At the r2SCAN+rVV10 shifted to the HSE06 gap level, C₁₃H₁₁CdCl₂NO₅ (space group P2₁, No. 4) shows an index of refraction along b at a wavelength of 589 nm of 1.75, a refractive index n for 589 nm light polarised at 33° to the c axis of 1.78 and a refractive index n at 47° from [100] (λ = 589 nm) of 1.99.

At the r2SCAN meta-GGA level, the (0 0 1) surface plane of La₄N₂SSe₂ (space group C2/m, No. 12) (top layer Se, then La) shows a Se surface-atom displacement along the outward normal, referenced to the slab center of -0.30 Å.

According to EAM (force field), Au₃Pd₇ (space group C2/m, No. 12) has a compression modulus of 181 GPa.

At the r2SCAN meta-GGA level, As₂Sc₆Se₃Sn (space group C2/m, No. 12) shows a real part of the dielectric function at 633 nm of 4.6 and an imaginary part of the dielectric constant at a wavelength of 633 nm of 11.